DFT (r2SCAN) predicts that BiPdCa in Pnma has a main component Vzz of the EFG tensor at Ca of 0.43 ×10²¹ V/m², an electric field gradient asymmetry η at the calcium nucleus of 0.81, an absolute value of the nuclear quadrupole coupling constant of calcium of 0.422 MHz, a max. NQR freq. (Ca) of 0.084 MHz, a main component Vzz of the EFG tensor at Pd of 3.69 ×10²¹ V/m² and an electric field gradient asymmetry η at the palladium nucleus of 0.17.
r²SCAN+U gives Rb2NpCl6 in Fm-3m a main component Vzz of the EFG tensor at Rb of 0.00 ×10²¹ V/m², a main component Vzz of the EFG tensor at Np of 0.00 ×10²¹ V/m², a main component Vzz of the EFG tensor at Cl of 2.69 ×10²¹ V/m², an electric field gradient asymmetry η at the chlorine nucleus of 0.00, an absolute value of the nuclear quadrupole coupling constant of chlorine of 5.32 MHz and a max. NQR freq. (Cl) of 2.66 MHz.
DFT (r2SCAN) gives EuBF4Cl in Pmn21 a main component Vzz of the EFG tensor at Eu of -4.51 ×10²¹ V/m², an electric field gradient asymmetry η at the europium nucleus of 0.19, an absolute value of the nuclear quadrupole coupling constant of europium of 98.5 MHz, a max. NQR freq. (Eu) of 29.3 MHz, a main component Vzz of the EFG tensor at B of -0.24 ×10²¹ V/m² and an electric field gradient asymmetry η at the boron nucleus of 0.74.
DFT (r2SCAN) predicts that Bi2GaAu7 in P-4m2 has a main component Vzz of the EFG tensor at Ga of 2.98 ×10²¹ V/m², an electric field gradient asymmetry η at the gallium nucleus of 0.00, an absolute value of the nuclear quadrupole coupling constant of gallium of 12.3 MHz, a max. NQR freq. (Ga) of 6.16 MHz, a main component Vzz of the EFG tensor at Bi of -14.2 ×10²¹ V/m² and an electric field gradient asymmetry η at the bismuth nucleus of 0.24.
r²SCAN+U gives rubidium iron tetrafluoride in Pmmn a main component Vzz of the EFG tensor at Fe of -7.63 ×10²¹ V/m² and an electric field gradient asymmetry η at the iron nucleus of 0.05.
DFT (r2SCAN) gives TaVPt2 in P4/mmm a main component Vzz of the EFG tensor at V of 1.12 ×10²¹ V/m², an electric field gradient asymmetry η at the vanadium nucleus of 0.00, an absolute value of the nuclear quadrupole coupling constant of vanadium of 1.41 MHz and a max. NQR freq. (V) of 0.301 MHz.
DFT (r2SCAN) predicts that La6Sb4O12Se3 in Fd-3m has a main component Vzz of the EFG tensor at La of 15.9 ×10²¹ V/m², an electric field gradient asymmetry η at the lanthanum nucleus of 0.78, an absolute value of the nuclear quadrupole coupling constant of lanthanum of 79.1 MHz, a max. NQR freq. (La) of 15.9 MHz, a main component Vzz of the EFG tensor at Sb of -34.0 ×10²¹ V/m² and an electric field gradient asymmetry η at the antimony nucleus of 0.00.
DFT (r2SCAN) predicts that Zr2PdZn in I4/mmm has a main component Vzz of the EFG tensor at Zr of -1.74 ×10²¹ V/m², an electric field gradient asymmetry η at the zirconium nucleus of 0.00, an absolute value of the nuclear quadrupole coupling constant of zirconium of 7.42 MHz, a max. NQR freq. (Zr) of 2.23 MHz, a main component Vzz of the EFG tensor at Pd of -1.18 ×10²¹ V/m² and an electric field gradient asymmetry η at the palladium nucleus of 0.00.